DFT results

[r²SCAN] tetragonal Be12Mo (I4/mmm, tetragonal), (100)-oriented surface, outermost layer Be, subsurface Be and 4 Be: electron work function = 5.01 eV
[r2SCAN+U] monoclinic NpK3F6 (P21/c, monoclinic): mean K Bader volume = 20.2 Å^3, mean Np Bader volume = 19.9 Å^3, mean F Bader volume = 18.8 Å^3
[r²SCAN] ScCo2Sn (P4/mmm), P4/mmm order with 33% unlike pairs (remark: doubtful): orbital magnetic moment of the most magnetic element = 0.036 μ_B, configurational energy (Fm-3m ordering taken as zero) = 199.7 meV atom⁻¹
[RPA+ on HSE06's orbitals] zinc-blende gallium phosphide, copper hopping between interstitial positions, +1 charge state: E_m (3D) = 0.42 eV
[r²SCAN] triclinic CoTi6N (P-1, triclinic): mean Bader effective charge Q_B of Ti = 0.68 e, mean Bader effective charge Q_B of Co = -2.16 e, mean Bader effective charge Q_B of N = -1.94 e
[r²SCAN] trigonal LaSrNaH6 (P3, trigonal): modulus of the strontium nuclear quadrupole coupling e²Qq/h = 4.26 MHz, frequency of the uppermost Sr NQR line = 0.710 MHz, La-site V_zz = -9.44 ×10²¹ V/m², lanthanum electric field gradient (EFG) asymmetry parameter = 0.00, modulus of the lanthanum nuclear quadrupole coupling e²Qq/h = 47.0 MHz, frequency of the uppermost La NQR line = 10.1 MHz
[r²SCAN] Yb2Ge2O7 (Fd-3m), (110) surface, ending in half a plane of YbGe over 2 O: surface energy = 2.37 J/m^2
[r2SCAN+U shifted to the HSE06 gap] rhombohedral NiTi2P3O12 (R-3c, rhombohedral): computed onset–gap separation (E_onset − E_gap) = 0.01 eV, photon energy hν at the 10 per micron onset of direct absorption = 0.54 eV, optical absorption coefficient for vertical transitions at a wavelength of 589 nm = 0.00 per μm, maximum theoretical PV efficiency for a 0.5-micrometer-thick absorber (direct absorption only) = 4.2 %
[r²SCAN] LaSbO4 (I41/a): mean atomic volume = 14.4 A^3/atom
[r²SCAN] CaCuZnAl (R3m): imaginary part of the interband dielectric function at 3 eV = 6.2, imaginary part of the interband dielectric function at 5 eV = 5.8
[r²SCAN] rhombohedral TbPm3Na4S8 (R-3m, rhombohedral): m_e* = 0.63 m0
[r2SCAN shifted to the HSE06 gap] Bi6MgNb3O18 (P1): computed onset–gap separation (E_onset − E_gap) = 0.18 eV, photon energy hν at the 10 per micron onset of direct absorption = 4.59 eV, optical absorption coefficient for vertical transitions at a wavelength of 589 nm = 5.7 per μm, maximum theoretical PV efficiency for a 0.5-micrometer-thick absorber (direct absorption only) = 22.2 %
[HSE] orthorhombic BiCa3Sb (Pmmn, orthorhombic): high-frequency dielectric constant = 9.38, refr. index = 3.06, n_max − n_min = 0.126, R (below E_g) = 0.258, electronic polarisability = 29.3 Å³ per formula unit
[r²SCAN] Ti4Sn (P21/m), (21-1) surface: surface energy = 1.74 J/m^2
[r²SCAN] cubic WCrSrBaO6 (F-43m, cubic): net magnetic moment μ = 0.20 Bohr magnetons per atom
[r²SCAN] monoclinic W3Zr2B3 (P2/m, monoclinic): density = 11.99 g/cm3, decomposition energy (negative if stable) = 105 meV atom⁻¹, cohesion energy = 7.25 eV/atom, density of states at the Fermi energy = 0.31 per eV per atom